Calculated properties

Q: What does HSE06 + spin-orbit coupling give for the InSb–In0.9375Ga0.0625As0.125Sb0.875 heterointerface, strained to InAs0.125Sb0.875 (001) (remark: a layer has next to no gap)?
A: The ΔEc (In0.9375Ga0.0625As0.125Sb0.875 relative to InSb) is -0.192 eV, the ΔEv (InSb relative to In0.9375Ga0.0625As0.125Sb0.875) is 0.052 eV, the computed energy gap of InSb is 0.104 eV and the computed energy gap of In0.9375Ga0.0625As0.125Sb0.875 is -0.036 eV.

Task: estimate the HSE06 + spin-orbit coupling result for GaSb/In0.375Al0.625As0.6875Sb0.3125 on GaSb(001).
Answer: ΔEc (In0.375Al0.625As0.6875Sb0.3125 relative to GaSb) -0.0457 eV, ΔEv (GaSb relative to In0.375Al0.625As0.6875Sb0.3125) 0.533 eV, computed energy gap of GaSb 0.589 eV and computed energy gap of In0.375Al0.625As0.6875Sb0.3125 1.08 eV